At the r2SCAN level, AuNi₃Pd₂Se₈ in R3m, No. 160 shows a Ni-site V_zz of -1.14 ×10²¹ V/m², a (V_xx − V_yy)/V_zz at the Ni site of 0.47, an abs(C_Q) for Ni of 4.48 MHz and a Ni NQR frequency ν_NQR (highest line) of 2.32 MHz. At the r²SCAN+rVV10 level, Br₂C₂F₄ in P2₁/c, No. 14 shows a C-site V_zz of -2.87 ×10²¹ V/m², a (V_xx − V_yy)/V_zz at the C site of 0.70, a Br-site V_zz of 82.8 ×10²¹ V/m², a (V_xx − V_yy)/V_zz at the Br site of 0.04, an abs(C_Q) for Br of 618 MHz and a Br NQR frequency ν_NQR (highest line) of 309 MHz. At the r²SCAN+rVV10 level, C₁₆H₂₀Fe₄MoN₄O₂₀ in I-42m, No. 121 shows a N-site V_zz of -8.16 ×10²¹ V/m², a (V_xx − V_yy)/V_zz at the N site of 0.43, an abs(C_Q) for N of 4.03 MHz, a N NQR frequency ν_NQR (highest line) of 3.46 MHz, a Fe-site V_zz of 8.70 ×10²¹ V/m² and a (V_xx − V_yy)/V_zz at the Fe site of 0.19. At the r2SCAN level, GaIr₆Ti₅ in Immm, No. 71 shows a Ga-site V_zz of -1.96 ×10²¹ V/m², a (V_xx − V_yy)/V_zz at the Ga site of 0.26, an abs(C_Q) for Ga of 8.10 MHz and a Ga NQR frequency ν_NQR (highest line) of 4.09 MHz. According to r2SCAN, AsBi₃O₇ in R3m, No. 160 has a Bi-site V_zz of 58.9 ×10²¹ V/m², a (V_xx − V_yy)/V_zz at the Bi site of 1, an abs(C_Q) for Bi of 601 MHz, a Bi NQR frequency ν_NQR (highest line) of 91.6 MHz, an As-site V_zz of -0.56 ×10²¹ V/m² and a (V_xx − V_yy)/V_zz at the As site of 0.00. According to r²SCAN+rVV10, KCeSe2 in R-3m has a K-site V_zz of -1.00 ×10²¹ V/m², a (V_xx − V_yy)/V_zz at the K site of 0.00, an abs(C_Q) for K of 1.46 MHz, a K NQR frequency ν_NQR (highest line) of 0.731 MHz, a Se-site V_zz of 0.50 ×10²¹ V/m² and a (V_xx − V_yy)/V_zz at the Se site of 0.00. According to r²SCAN+rVV10, MnP₂S₆ in C2, No. 5 has a Mn-site V_zz of -0.73 ×10²¹ V/m², a (V_xx − V_yy)/V_zz at the Mn site of 0.42, an abs(C_Q) for Mn of 5.82 MHz, a Mn NQR frequency ν_NQR (highest line) of 1.69 MHz, a P-site V_zz of -0.92 ×10²¹ V/m² and a (V_xx − V_yy)/V_zz at the P site of 0.21. At the r2SCAN level, Ba₂GaGe₃Pt₄ in P-4m2, No. 115 shows a Ba-site V_zz of 1.75 ×10²¹ V/m², a (V_xx − V_yy)/V_zz at the Ba site of 0.93, an abs(C_Q) for Ba of 9.97 MHz and a Ba NQR frequency ν_NQR (highest line) of 5.66 MHz. At the r2SCAN level, InGaS2 in I4/mcm shows an In-site V_zz of -27.7 ×10²¹ V/m², a (V_xx − V_yy)/V_zz at the In site of 0.00, an abs(C_Q) for In of 517 MHz, an In NQR frequency ν_NQR (highest line) of 86.1 MHz, a Ga-site V_zz of -1.65 ×10²¹ V/m² and a (V_xx − V_yy)/V_zz at the Ga site of 0.00. According to r2SCAN, Mo₂Nb in Fmmm, No. 69 has a Nb-site V_zz of 3.33 ×10²¹ V/m², a (V_xx − V_yy)/V_zz at the Nb site of 0.20, an abs(C_Q) for Nb of 25.8 MHz, a Nb NQR frequency ν_NQR (highest line) of 4.28 MHz, a Mo-site V_zz of -1.21 ×10²¹ V/m² and a (V_xx − V_yy)/V_zz at the Mo site of 0.32. At the r²SCAN+rVV10 level, RbYPo2 in R-3m shows a Po-site V_zz of -0.54 ×10²¹ V/m² and a (V_xx − V_yy)/V_zz at the Po site of 0.00. According to r2SCAN, Cu₂Mg₃Sc₂ in Cmmm, No. 65 has a Sc-site V_zz of 1.56 ×10²¹ V/m², a (V_xx − V_yy)/V_zz at the Sc site of 0.12, an abs(C_Q) for Sc of 8.30 MHz, a Sc NQR frequency ν_NQR (highest line) of 1.78 MHz, a Cu-site V_zz of 5.31 ×10²¹ V/m² and a (V_xx − V_yy)/V_zz at the Cu site of 0.77.